{"formula": "wurtzite magnesium telluride", "case": "P = 3 GPa", "xc": "DFT (PBEsol)", "lowest optical-branch frequency at the BZ center (negative for an imaginary mode) [1/cm]": 27.71, "orientation-averaged phonon thermal conductivity at 300 K [W/(m K)]": 3.144, "phonon thermal conductivity κph in the plane normal to c at 300 K [W/(m K)]": 2.908, "c-axis lattice thermal conductivity at 300 K [W/(m K)]": 3.616, "average lattice thermal conductivity of the isotopically pure crystal at 300 K [W/(m K)]": 3.197}
{"formula": "rhombohedral LaInRb₂I₆", "sg": "R3", "case": "P = 1 GPa", "xc": "DFT (PBEsol)", "lowest optical-branch frequency at the BZ center (negative for an imaginary mode) [1/cm]": 25.79}
{"formula": "trigonal PdLiRbF₆", "sg": "P312", "xc": "WC", "lowest optical-branch frequency at the BZ center (negative for an imaginary mode) [1/cm]": 59.15}
{"formula": "hexagonal Ti₃TaC₂N₂", "sg": "P6̄m2", "xc": "PET-OMat-S (machine-learned potential)", "lowest optical-branch frequency at the BZ center (negative for an imaginary mode) [1/cm]": 98.76}